monoclinic Cu2SbAsS8 (C2) | HSE06+D3(BJ) | lowest optical phonon at the zone centre (negative if imaginary): 58.45 cm⁻¹
tetragonal RhPt6Cu (P4/mmm) | r2SCAN meta-GGA | magnetisation: 0.24 T | spin polarisation at Fermi level: -5 %
rhombohedral Au3SbS3 (R3c), vacancy on the Sb sublattice (V(Sb)) | HSE06 hybrid DFT | transition level above valence band (+1/0): 0.64 eV | transition level below conduction band (+1/0): 1.37 eV | transition level above valence band (0/-1): 0.86 eV | transition level below conduction band (0/-1): 1.15 eV | transition level above valence band (-1/-3): 1.54 eV | transition level below conduction band (-1/-3): 0.46 eV
cubic InNiSb (F-43m) | DFT (PBEsol) | lowest optical phonon at the zone centre (negative if imaginary): 142.9 cm⁻¹ | electron-phonon coupling constant λ: 0.247 | electrons' mean free path at 300 K: 12.91 nm
Ge0.96875Si0.03125/ZnTe0.1875Se0.8125 heterojunction grown on GaAs(110) | HSE06+SOC (remark: this method failed a lab check: barrier for electrons) | electron barrier from the first layer into the second: 0.138 eV
orthorhombic Rh5Ga2Sb (Pbam) | r2SCAN meta-GGA | quadrupole coupling size (Sb): 146 MHz | highest NQR line (Sb): 43.9 MHz
Sr2InGa7 (P-4m2) | r2SCAN meta-GGA | electrons per atom (filled shells, Ga 4p): 2.3 | band centre from the Fermi level (filled shells, Ga 4p): -3.41 eV
trigonal Hf3TiP4 (P3m1) | DFT (PBEsol) | density of states within about 0.2 eV of the Fermi level: 0.274 states/eV per atom
LiBeSb (R3m) | HSE06 hybrid DFT | assured density-of-states mass of the electrons in HSE06: 2.14 mₑ | least vertical distance from the electrons' band to the next, near its edge, in HSE06, up to 5 eV: 0.26 eV | limited density-of-states mass of the electrons in HSE06: 2.14 mₑ
SnSO4 (P-1) | r²SCAN+rVV10 | electrons per atom (filled shells, Sn 5s): 1.8 | band centre from the valence band top (filled shells, Sn 5s): -3.62 eV | electrons per atom (filled shells, Sn 5p): 1.0 | band centre from the valence band top (filled shells, Sn 5p): -4.86 eV | electrons per atom (filled shells, S 3p): 1.2 | band centre from the valence band top (filled shells, S 3p): -7.45 eV
triclinic Cd5STe3Se (P1) | Stillinger-Weber (force field) | volume: 30.7 Å³/atom
monoclinic BaSr3Mg2P4 (Cm) | DFT-LDA | hole mass (harmonic mean over directions): 0.475 m_e
tetragonal In3IBr2 (I4/mmm) | r²SCAN+rVV10 shifted to the HSE06 gap | refractive index at long wavelengths: 2.59 | electronic permittivity: 6.70 | refractive index at 589 nm: 3.08 | birefringence at long wavelengths: 0.011 | birefringence at 589 nm: 0.141 | onset of direct absorption at 1 per μm: 1.39 eV
ScZr2Ir3 (P4/mmm) | r2SCAN meta-GGA | interband ε2 (0.5 eV): 36 | interband ε2 (0.75 eV): 27 | interband ε2 (1 eV): 23 | interband ε2 (1.25 eV): 19 | interband ε2 (1.5 eV): 19 | interband ε2 (2 eV): 12
tetragonal Ge5SbTe4 (I4/mmm) | r²SCAN+rVV10 | states at Fermi level with spin-orbit coupling: 0.28 per eV per atom
trigonal PdSeS (P3m1) | r²SCAN+rVV10 | interband ε2 (0.5 eV): 25 | interband ε2 (0.75 eV): 42 | interband ε2 (1 eV): 63 | interband ε2 (1.25 eV): 41 | interband ε2 (1.5 eV): 32 | interband ε2 (2 eV): 29